Computed values

tetragonal MgAgP (#129) / r²SCAN / ΔEf -0.34 eV per atom
tetragonal Mn3CoPd12 (#123) / r²SCAN / ΔEf -0.27 eV per atom
orthorhombic Y4CoCu3 (#25) / r²SCAN / ΔEf -0.18 eV per atom
monoclinic Hf3SnC4 (#6) / HSE06 (remark: doubtful: it includes the strain energy of another functional's geometry) / ΔEf 0.24 eV per atom
rhombohedral Sr6Ca7 (#166) / r²SCAN / ΔEf 0.00 eV per atom
orthorhombic BaCa3SbTe2Cl (#71) / r²SCAN+D4 (remark: doubtful: it includes the strain energy of another functional's geometry) / ΔEf -1.85 eV per atom
tetragonal SrAuCuGe2 (#119) / r²SCAN / ΔEf -0.45 eV per atom
monoclinic Ca2Cu(PO4)2 (#12) / r²SCAN / ΔEf -2.65 eV per atom
orthorhombic SmPd2Ga (#62) / r²SCAN / ΔEf -0.92 eV per atom
Ir6Cd3Al2Ga (Cmmm) / MS-B86bl (remark: doubtful: it includes the strain energy of another functional's geometry) / ΔEf -0.25 eV per atom
trigonal Pd9AuSn2 (#164) / HSE06 (remark: doubtful: it includes the strain energy of another functional's geometry) / ΔEf -0.48 eV per atom
trigonal NaCu3O2 (#164) / r²SCAN (remark: doubtful: two programs disagree under PBEsol) / ΔEf -0.66 eV per atom
orthorhombic MgMo2O5 (#63) / r²SCAN+U / ΔEf -2.21 eV per atom
orthorhombic ScZrAu6 (#25) / r²SCAN / ΔEf -0.62 eV per atom
Ti2NiIr (Fm-3m) / r²SCAN / ΔEf -0.67 eV per atom
orthorhombic W2TiCr3 (#38) / r²SCAN / ΔEf 0.16 eV per atom
Fe2Pt2Cu (C2/m) / r²SCAN / ΔEf -0.22 eV per atom
hexagonal CsLuO2 (#194) / MACE-MPA-0 (machine-learned potential) / ΔEf -2.81 eV per atom
monoclinic AlGa3N3As (#8) / PBEsol / ΔEf -0.39 eV per atom
In6WO12 (R-3) / PBEsol / ΔEf -1.75 eV per atom
In3GaS4Te2 (Cm) / r²SCAN / ΔEf -0.59 eV per atom
Ba3HfO5 (I-42m) / r²SCAN / ΔEf -3.18 eV per atom
orthorhombic Co2Al (#62), spin-paired calculation / r²SCAN / ΔEf -0.07 eV per atom
orthorhombic Y4AlGe3 (#25) / r²SCAN / ΔEf -0.89 eV per atom
orthorhombic Sc2Pd2ZnAu (#38) / PBEsol / ΔEf -0.79 eV per atom
trigonal ordered In0.5Al0.5N (#156) / HSE06 / ΔEf -0.59 eV per atom
triclinic MgGaAlS3Te (#1) / HSE06 / ΔEf -1.04 eV per atom
monoclinic NaPm(SO4)2 (#11) / r²SCAN / ΔEf -2.23 eV per atom
monoclinic C10H8N2O8 (#14) / r²SCAN+rVV10 / ΔEf -0.51 eV per atom
tetragonal Cs2O (#136) / LDA / ΔEf -1.19 eV per atom [lab value: Cs2O (anti-CdCl2 type, R-3m): formation enthalpy = -346 kJ/mol]
V2Ni2In (P4/mbm) / r²SCAN / ΔEf -0.06 eV per atom
monoclinic Zr2IrCu (#11) / r²SCAN / ΔEf -0.64 eV per atom